Calculated properties

Within TASK, Ba3CdO4 (No. 167) is found to have a computed TASK band gap indirectness (E_dir − E_g) of 0.00 eV.
Within TASK, Zn2SiO5 (No. 44) is found to have a computed TASK band gap indirectness (E_dir − E_g) of 0.04 eV.